With HSE06 with spin–orbit coupling, we obtain for Si0.875Ge0.125/Si on Si0.96875Ge0.03125(001) a conduction-band offset (Si minus Si₀.₈₇₅Ge₀.₁₂₅) of -0.055 eV, a valence-band offset (Si₀.₈₇₅Ge₀.₁₂₅ minus Si) of 0.119 eV, a theoretical bandgap of Si₀.₈₇₅Ge₀.₁₂₅ of 1.038 eV and a theoretical bandgap of Si of 1.102 eV.